According to r2SCAN+rVV10, Ce2LaRb3S6 (C2/m, no. 12) has a site-resolved magnetic moment (Ce) of 0.99 μB.
According to r2SCAN+U, Mn2CrO5 (P2/c) has a site-resolved magnetic moment (Cr) of 2.39 μB.
At the r2SCAN+U level, VCuKCl5 (C2/c, no. 15) shows a site-resolved magnetic moment (Cu) of -0.13 μB and a site-resolved magnetic moment (V) of 1.90 μB.
According to r²SCAN, In2Ba6O (Fm-3m, no. 225) has a site-resolved magnetic moment (In) of -0.10 μB and a site-resolved magnetic moment (O) of 0.03 μB.
At the r2SCAN+rVV10 level, C24H20Cl2CuN4O4 (P-1, no. 2) shows a site-resolved magnetic moment (Cu) of 0.63 μB.
At the r2SCAN+U level, V3CsF9 (P6/mmm, no. 191) shows a site-resolved magnetic moment (V) of 1.79 μB.
At the r2SCAN+U level, Rb7EuFe6O34P8 (P-1, no. 2) shows a site-resolved magnetic moment (Eu) of 5.95 μB.
At the r²SCAN level, Co3Rh (P63/mmc) shows a site-resolved magnetic moment (Co) of 2.03 μB and a site-resolved magnetic moment (Rh) of 0.82 μB.
At the r2SCAN+rVV10 level, PuLi2CsBr6 (R3, no. 146) shows a site-resolved magnetic moment (Pu) of 4.81 μB.
At the r2SCAN+U level, MnNa3F7 (Cm, no. 8) shows a site-resolved magnetic moment (Mn) of 2.51 μB.
According to r²SCAN, Rh6RuTi (P4/mmm, no. 123) has a site-resolved magnetic moment (Ti) of 0.10 μB and a site-resolved magnetic moment (Ru) of 1.04 μB.
According to r²SCAN, Zr2VNi4As4 (Pm) has a site-resolved magnetic moment (V) of 1.50 μB.
At the r2SCAN+U level, NiCuF4 (Cmmm, no. 65) shows a site-resolved magnetic moment (Cu) of -0.78 μB and a site-resolved magnetic moment (Ni) of 1.73 μB.
At the r2SCAN+U+rVV10 level, MnSrLiBr6 (P312, no. 149) shows a site-resolved magnetic moment (Mn) of 4.20 μB and a site-resolved magnetic moment (Br) of -0.06 μB.
At the r2SCAN+rVV10 level, PaLa2K2Se6 (C2/m, no. 12) shows a site-resolved magnetic moment (Pa) of 0.96 μB.
According to r2SCAN+U, PuTl3F7 (Cm, no. 8) has a site-resolved magnetic moment (Pu) of 3.51 μB.
According to r²SCAN, Ti5Fe4Ni (P4/mmm) has a site-resolved magnetic moment (Ni) of 0.35 μB.
According to r²SCAN, Ga2InSr8 (C2/m, no. 12) has a site-resolved magnetic moment (In) of -0.16 μB and a site-resolved magnetic moment (Ga) of -0.06 μB.
At the r²SCAN level, Pd6RhMg (P4/mmm, no. 123) shows a site-resolved magnetic moment (Rh) of 1.15 μB.
According to r2SCAN+U, K2BaCu(NO2)6 (Fmmm) has a site-resolved magnetic moment (Cu) of 0.57 μB.
At the r²SCAN level, Pd2EuKF8 (I422, no. 97) shows a site-resolved magnetic moment (Eu) of 6.10 μB and a site-resolved magnetic moment (Pd) of -0.06 μB.
According to r²SCAN, FeHC5O4 (C2/m, no. 12) has a site-resolved magnetic moment (Fe) of 3.44 μB.
At the r2SCAN+U level, MoLaO4 (I4_1/a, no. 88) shows a site-resolved magnetic moment (Mo) of 0.46 μB.
At the r²SCAN level, ScZr2NiCu2In3 (Amm2) shows a site-resolved magnetic moment (Zr) of 0.09 μB.